DFT results

Formula	Symmetry	Method	Result
Co₄ScP₂	P4₂/mnm, #136	r²SCAN	unscreened free-electron (Drude) plasma energy 2.23 eV; smallest eigenvalue of the unscreened plasma frequency tensor 1.78 eV; energy of the lowest plasmon mode 19.77 eV; LSPR quality factor −ε′/ε″ (λ = 633 nm) 0.16; solar-weighted absorptance of an optically thick sample 42 %; daylight transmission at 10 nm thickness 25 %
Nb3CTe3	P21/m	r²SCAN	unscreened free-electron (Drude) plasma energy 2.50 eV; smallest eigenvalue of the unscreened plasma frequency tensor 1.75 eV; energy of the lowest plasmon mode 19.37 eV; solar-weighted absorptance of an optically thick sample 50 %; daylight transmission at 10 nm thickness 30 %; width of the energy range where the principal components of Re ε differ in sign 0.00 eV
Au₃CuMg	C2/c, #15	r²SCAN	unscreened free-electron (Drude) plasma energy 7.54 eV; smallest eigenvalue of the unscreened plasma frequency tensor 7.15 eV; LSPR quality factor −ε′/ε″ (λ = 633 nm) 2.4; solar-weighted absorptance of an optically thick sample 21 %; daylight transmission at 10 nm thickness 44 %; width of the energy range where the principal components of Re ε differ in sign 0.00 eV
Au₅CuPd	Cmmm, #65	r²SCAN	unscreened free-electron (Drude) plasma energy 6.71 eV; smallest eigenvalue of the unscreened plasma frequency tensor 6.26 eV; LSPR quality factor −ε′/ε″ (λ = 633 nm) 0.65; solar-weighted absorptance of an optically thick sample 30 %; daylight transmission at 10 nm thickness 34 %; width of the energy range where the principal components of Re ε differ in sign 0.00 eV
IrCuCa₂N₂	Pmmm, #47	r²SCAN	unscreened free-electron (Drude) plasma energy 4.32 eV; smallest eigenvalue of the unscreened plasma frequency tensor 0.39 eV; energy of the lowest plasmon mode 9.00 eV; solar-weighted absorptance of an optically thick sample 52 %; width of the energy range where the principal components of Re ε differ in sign 1.98 eV
Ag₂PdLa	Cmcm, #63	r²SCAN	unscreened free-electron (Drude) plasma energy 3.66 eV; smallest eigenvalue of the unscreened plasma frequency tensor 2.38 eV; LSPR quality factor −ε′/ε″ (λ = 633 nm) 0.29; solar-weighted absorptance of an optically thick sample 43 %; daylight transmission at 10 nm thickness 35 %; avg. Im ε_inter for λ from 800 to 2500 nm 32
ScHf3Zn4	Pmmm	r²SCAN	unscreened free-electron (Drude) plasma energy 3.03 eV; smallest eigenvalue of the unscreened plasma frequency tensor 2.67 eV; energy of the lowest plasmon mode 14.92 eV; solar-weighted absorptance of an optically thick sample 46 %; daylight transmission at 10 nm thickness 19 %; width of the energy range where the principal components of Re ε differ in sign 0.00 eV
Pd₁₂Zr₃Hf	P4/mmm, #123	r²SCAN	unscreened free-electron (Drude) plasma energy 2.47 eV; smallest eigenvalue of the unscreened plasma frequency tensor 2.29 eV; energy of the lowest plasmon mode 9.52 eV; solar-weighted absorptance of an optically thick sample 44 %; daylight transmission at 10 nm thickness 8 %; width of the energy range where the principal components of Re ε differ in sign 0.00 eV
AlHfY₂N	P4/mmm, #123	r²SCAN	unscreened free-electron (Drude) plasma energy 4.00 eV; smallest eigenvalue of the unscreened plasma frequency tensor 3.64 eV; energy of the lowest plasmon mode 0.85 eV; width of the transparent region above the plasmon frequency 0.00 eV; solar-weighted absorptance of an optically thick sample 49 %; daylight transmission at 10 nm thickness 19 %
SmNiGe	Pnma	r²SCAN	unscreened free-electron (Drude) plasma energy 3.22 eV; smallest eigenvalue of the unscreened plasma frequency tensor 2.89 eV; energy of the lowest plasmon mode 15.33 eV; solar-weighted absorptance of an optically thick sample 51 %; daylight transmission at 10 nm thickness 33 %; width of the energy range where the principal components of Re ε differ in sign 0.00 eV
BiNiSr₂N	P4/mmm, #123	r²SCAN	unscreened free-electron (Drude) plasma energy 4.34 eV; smallest eigenvalue of the unscreened plasma frequency tensor 1.06 eV; energy of the lowest plasmon mode 5.65 eV; onset of interband transitions 0.72 eV; solar-weighted absorptance of an optically thick sample 54 %
SnZnNi₄	C2/m, #12	r²SCAN	unscreened free-electron (Drude) plasma energy 5.25 eV; smallest eigenvalue of the unscreened plasma frequency tensor 4.66 eV; energy of the lowest plasmon mode 16.44 eV; LSPR quality factor −ε′/ε″ (λ = 633 nm) 0.50; solar-weighted absorptance of an optically thick sample 38 %; daylight transmission at 10 nm thickness 38 %